Si at the As position (SiAs) in cubic AsGa (Δμ at the growth limit of lowest defect ΔH<sub>f</sub>) was studied in r2SCAN with HSE06 band edges, where its formation energy at the VBM for charge state 0 equals 0.90 eV and its formation energy at the VBM for charge state -1 equals 0.93 eV. Within r2SCAN+rVV10 with HSE06 band edges, a H interstitial defect (H<sub>i</sub>) in Ag<sub>5</sub>CsTe<sub>3</sub> [P4<sub>2</sub>/mnm] (Δμ at the growth limit of lowest defect ΔH<sub>f</sub>) is found to have a formation energy at the VBM for charge state +1 of 1.22 eV, a formation energy at the VBM for charge state 0 of 1.73 eV and a formation energy at the VBM for charge state -1 of 2.63 eV. Within r2SCAN+rVV10 with HSE06 band edges, an O monovacancy (VO) in Mo<sub>2</sub>O<sub>11</sub>Ta<sub>2</sub> [R-3m] (18h position, fractional coordinates 0.16, 0.84, 0.08, optimal growth conditions for forming this defect) (remark: further charges may be stable) is found to have a formation energy at the VBM for charge state +2 of -4.21 eV and a formation energy at the VBM for charge state +1 of -0.91 eV. Within r2SCAN with HSE06 band edges, interstitial K in KBePO4 [Pna21] (in the growth that favours it most) (remark: further charges may be stable) is found to have a formation energy at the VBM for charge state +1 of -2.22 eV. Zr at the Lu position (ZrLu) in M-type LuO<sub>4</sub>Ta (Δμ at the growth limit of lowest defect ΔH<sub>f</sub>) was studied in r2SCAN with HSE06 band edges, where its formation energy at the VBM for charge state +1 equals -4.03 eV, its formation energy at the VBM for charge state 0 equals 0.69 eV and its formation energy at the VBM for charge state -1 equals 6.20 eV. N on S's site in CdGa4P4S [R3m] (in the growth that favours it most) was studied in r2SCAN with HSE06 band edges, where its formation energy at the VBM for charge state 0 equals 2.31 eV and its formation energy at the VBM for charge state -1 equals 2.37 eV. Within r2SCAN with HSE06 band edges, F at the O position (FO) in Mg<sub>3</sub>Nb<sub>2</sub>O<sub>8</sub> [Cmce] (at (0.24, 0.12, 0.49), Wyckoff 16g, synthesis conditions most conducive to this defect) (remark: further charges may be stable) is found to have a formation energy at the VBM for charge state +1 of -2.57 eV, a formation energy at the VBM for charge state 0 of 1.70 eV and a formation energy at the VBM for charge state -1 of 6.45 eV. Sb at the Te position (SbTe) in O<sub>2</sub>Te [C2/c] (Δμ at the growth limit of lowest defect ΔH<sub>f</sub>) was studied in r2SCAN+rVV10 with HSE06 band edges, where its formation energy at the VBM for charge state +1 equals 0.92 eV, its formation energy at the VBM for charge state 0 equals 1.44 eV and its formation energy at the VBM for charge state -1 equals 2.57 eV. Within r2SCAN with HSE06 band edges, F at the O position (FO) in Ba<sub>3</sub>Nb<sub>2</sub>O<sub>9</sub>Zn [P-3m1] (6i site at (0.17, 0.83, 0.68), under the growth conditions most favorable for the defect) (remark: further charges may be stable) is found to have a formation energy at the VBM for charge state +1 of -2.75 eV. Ge at the Si position (GeSi) in Heusler Fe<sub>2</sub>SiTi (Δμ at the growth limit of lowest defect ΔH<sub>f</sub>) was studied in r2SCAN with HSE06 band edges, where its formation energy at the VBM for charge state 0 equals 0.39 eV. A Pd monovacancy (VPd) in BaO<sub>8</sub>P<sub>2</sub>Pd [C2/m] (chemical potential limit: equilibrium with host decomposition phases) was studied in r2SCAN with HSE06 band edges, where its formation energy at the VBM for charge state +1 equals 6.40 eV, its formation energy at the VBM for charge state 0 equals 5.97 eV, its formation energy at the VBM for charge state -2 equals 9.12 eV, its formation energy at the VBM for charge state -3 equals 11.62 eV and its formation energy at the VBM for charge state -4 equals 14.36 eV. Mg at the In position (MgIn) in Al<sub>2</sub>As<sub>3</sub>In [Cc] (Δμ at the growth limit of lowest defect ΔH<sub>f</sub>) was studied in r2SCAN+rVV10 with HSE06 band edges, where its formation energy at the VBM for charge state 0 equals 1.18 eV and its formation energy at the VBM for charge state -1 equals 1.22 eV.